First-principles data

Calculations on tetragonal Ta5V (P4/mmm, #123) with MS2 yield a density of states N(E) averaged over approximately EF ± 0.4 eV of 1.406 states/eV per atom.
Calculations on a substitutional W impurity at the Nb site in tetragonal CaNb2Ru3 (P4/mmm, #123) (1 in 8) with OFR2 yield a density of states N(E) averaged over approximately EF ± 0.4 eV of 0.830 states/eV per atom.
With DFT-LDA, we obtain for Heusler MnCo2Si a density of states N(E) averaged over approximately EF ± 0.4 eV of 0.511 states/eV per atom, a spin polarisation in the vicinity of the Fermi level of 17.11 %, a highest spin moment of any atom of 2.851 μ_B, a magnetocrystalline anisotropy energy (MAE, easy axis positive) of 0.000 meV per atom, a magneto-crystalline anisotropy energy (MAE) per volume (positive values favour an easy axis) of 0.000 MJ/m³ and an orbital magnetic moment μL of the most magnetic species of 0.016 μ_B. Measurements on MnCo2Si (Fm-3m) find an ordered moment of 3.6 μB (L21, for Mn). Measurements on MnCo2Si (phase not stated) find a magnetic anisotropy constant of 0.009 MJ/m³ (cubic anisotropy, magnitude only, in-plane easy axis [110], (001) epitaxial annealed film, Brillouin light scattering).
With hybrid DFT (HSE06), we obtain for trigonal Nb3TiSi2Sn2 (P-3m1, #164) (P-3m1 order with 5% unlike pairs) a density of states N(E) averaged over approximately EF ± 0.4 eV of 0.397 states/eV per atom.
Calculations on orthorhombic NbCoP (Pnma, #62) with HISS yield a density of states N(E) averaged over approximately EF ± 0.4 eV of 0.454 states/eV per atom.
With BEEF-vdW, we obtain for a substitutional Pb impurity at the Ti site (site 2 of 4) in tetragonal Ti4Cr3N7 (I4mm, #107) (12.5% Pb) (remark: not the ground state) a density of states N(E) averaged over approximately EF ± 0.4 eV of 0.506 states/eV per atom, a spin polarisation in the vicinity of the Fermi level of 33.16 %, a total spin moment ms of the cell of 15.24 μ_B and a highest spin moment of any atom of 2.522 μ_B.
Calculations on a substitutional S impurity at the O site in triclinic La5B2N4O2 (P-1, #2) (1 in 4) with vdW-DF-C09 yield a density of states N(E) averaged over approximately EF ± 0.4 eV of 0.250 states/eV per atom.
With DFT-LDA, we obtain for α-Ta2C (P-3m1, #164) a density of states N(E) averaged over approximately EF ± 0.4 eV of 0.294 states/eV per atom.